Calculated properties

compound & space group & system & method & remark & result \\
\hline
Cl3Cu3H6O6Y & P-3m1, no. 164 & selenium on the chlorine site (14-fold site), sublattice concentration 1/6 & PBEsol+DMFT & not the ground state & largest persistent d-electron local moment in the paramagnet 0.876 μB; max. instantaneous d moment 0.947 μB \\
Pd2PtTl & P4/mmm, no. 123 & - & PBEsol+DMFT & - & largest persistent d-electron local moment in the paramagnet 0.039 μB; max. instantaneous d moment 0.713 μB; quasiparticle mass enhancement 1/Z 1.036 \\
CoRh7 & Fm-3m, no. 225 & - & PBEsol+DMFT & not the ground state & largest persistent d-electron local moment in the paramagnet 0.953 μB; max. instantaneous d moment 1.716 μB; quasiparticle mass enhancement 1/Z 1.496 \\
AgNi7 & Fm-3m, no. 225 & - & PBEsol+DMFT & - & largest persistent d-electron local moment in the paramagnet 0.372 μB; max. instantaneous d moment 1.038 μB; quasiparticle mass enhancement 1/Z 2.554 \\
Cr4GaSe4Te4 & F-43m, no. 216 & - & PBEsol+DMFT & - & largest persistent d-electron local moment in the paramagnet 0.617 μB; max. instantaneous d moment 2.069 μB; quasiparticle mass enhancement 1/Z 1.612 \\
Co2FeMn & P4/mmm, no. 123 & - & PBEsol+DMFT & - & largest persistent d-electron local moment in the paramagnet 3.326 μB; max. instantaneous d moment 3.534 μB \\
Fe2Si & P4/mmm, no. 123 & - & PBEsol+DMFT & - & largest persistent d-electron local moment in the paramagnet 2.231 μB; max. instantaneous d moment 2.554 μB \\
FeNi10Pt & C2/m, no. 12 & - & PBEsol+DMFT & - & largest persistent d-electron local moment in the paramagnet 2.768 μB; max. instantaneous d moment 2.932 μB \\
Ni4Pt7 & P-1, no. 2 & (010) biaxial strain, ε = -1% & PBEsol+DMFT & - & largest persistent d-electron local moment in the paramagnet 0.382 μB; max. instantaneous d moment 1.057 μB; quasiparticle mass enhancement 1/Z 1.598 \\
Al2CoRu & P4/mmm, no. 123 & - & PBEsol+DMFT & - & largest persistent d-electron local moment in the paramagnet 0.155 μB; max. instantaneous d moment 1.355 μB; quasiparticle mass enhancement 1/Z 1.321 \\
Co2Fe5Ni5 & C2/m, no. 12 & - & PBEsol+DMFT & - & largest persistent d-electron local moment in the paramagnet 2.050 μB; max. instantaneous d moment 2.486 μB \\
As2CaNi2 & P4/nmm, no. 129 & (001) biaxial strain, ε = -1.5% & PBEsol+DMFT & - & largest persistent d-electron local moment in the paramagnet 0.103 μB; max. instantaneous d moment 0.982 μB; quasiparticle mass enhancement 1/Z 1.311 \\
Co2Fe3Ni & P2/m, no. 10 & - & PBEsol+DMFT & - & largest persistent d-electron local moment in the paramagnet 2.191 μB; max. instantaneous d moment 2.554 μB \\
W3Ni & Pm-3n & - & PBEsol+DMFT & - & largest persistent d-electron local moment in the paramagnet 0.101 μB; max. instantaneous d moment 1.091 μB; quasiparticle mass enhancement 1/Z 1.111 \\
Ag4Co3Cu & P4/mmm, no. 123 & - & PBEsol+DMFT & - & largest persistent d-electron local moment in the paramagnet 1.716 μB; max. instantaneous d moment 1.889 μB \\
AlMn & Pm-3m, no. 221 & - & PBEsol+DMFT & - & largest persistent d-electron local moment in the paramagnet 2.488 μB; max. instantaneous d moment 2.917 μB \\
Co3Ni2Pd & P-6m2, no. 187 & (11-20) biaxial strain, ε = -1.5% & PBEsol+DMFT & - & largest persistent d-electron local moment in the paramagnet 1.272 μB; max. instantaneous d moment 1.766 μB; quasiparticle mass enhancement 1/Z 2.907 \\
CrMn2Si(110) surface & Fm-3m, no. 225 & 5.9 Å slab & PBEsol+DMFT & - & largest persistent d-electron local moment in the paramagnet 1.275 μB; max. instantaneous d moment 2.358 μB; quasiparticle mass enhancement 1/Z 2.248 \\
GeMn3 & I4/mmm, no. 139 & +1% biaxial strain in (100), no Poisson relaxation & PBEsol+DMFT & not the ground state & largest persistent d-electron local moment in the paramagnet 2.107 μB; max. instantaneous d moment 2.689 μB \\
Ba3FeO9Ta2 & P-3m1, no. 164 & - & PBEsol+DMFT & - & largest persistent d-electron local moment in the paramagnet 3.839 μB; max. instantaneous d moment 3.865 μB \\
Nb2SbTi & P42/mmc, no. 131 & - & PBEsol+DMFT & - & largest persistent d-electron local moment in the paramagnet 0.274 μB; max. instantaneous d moment 1.745 μB; quasiparticle mass enhancement 1/Z 1.174 \\
Hf4Mn & Ibam, no. 72 & (001) biaxial strain, ε = -1% & PBEsol+DMFT & - & largest persistent d-electron local moment in the paramagnet 0.493 μB; max. instantaneous d moment 2.009 μB; quasiparticle mass enhancement 1/Z 1.184 \\
Cs2F6Pd & P-3m1, no. 164 & under 10 GPa & PBEsol+DMFT & - & largest persistent d-electron local moment in the paramagnet 0.106 μB; max. instantaneous d moment 1.024 μB \\
Co3Cu4Ti3 & P3m1, no. 156 & - & PBEsol+DMFT & - & largest persistent d-electron local moment in the paramagnet 1.073 μB; max. instantaneous d moment 1.692 μB; quasiparticle mass enhancement 1/Z 1.985 \\
Co2GePtSi2 & Amm2, no. 38 & - & PBEsol+DMFT & - & largest persistent d-electron local moment in the paramagnet 0.140 μB; max. instantaneous d moment 1.355 μB; quasiparticle mass enhancement 1/Z 1.255 \\
CrH6Na3 & C2/m, no. 12 & (001) biaxial strain, ε = -1.5% & PBEsol+DMFT & - & largest persistent d-electron local moment in the paramagnet 3.282 μB; max. instantaneous d moment 3.458 μB \\
O2PdRu & R-3m, no. 166 & - & PBEsol+DMFT & - & largest persistent d-electron local moment in the paramagnet 0.412 μB; max. instantaneous d moment 1.502 μB; quasiparticle mass enhancement 1/Z 1.503 \\
NaPbRhH6 & F-43m & - & PBEsol+DMFT & - & largest persistent d-electron local moment in the paramagnet 0.000 μB; max. instantaneous d moment 1.103 μB \\
AgAu2Ba4CuO8 & I4/mmm, no. 139 & under 10 GPa & PBEsol+DMFT & - & largest persistent d-electron local moment in the paramagnet 0.039 μB; max. instantaneous d moment 0.760 μB; quasiparticle mass enhancement 1/Z 1.011 \\
CoMn2Si & I4/mmm, no. 139 & - & PBEsol+DMFT & - & largest persistent d-electron local moment in the paramagnet 2.697 μB; max. instantaneous d moment 3.048 μB \\
CdCu2GeS3Te & Cm, no. 8 & palladium on the copper site, sublattice concentration 1/8 & PBEsol+DMFT & - & largest persistent d-electron local moment in the paramagnet 0.045 μB; max. instantaneous d moment 0.484 μB \\
HgNi7 & Fm-3m, no. 225 & - & PBEsol+DMFT & - & largest persistent d-electron local moment in the paramagnet 0.312 μB; max. instantaneous d moment 1.032 μB; quasiparticle mass enhancement 1/Z 2.370 \\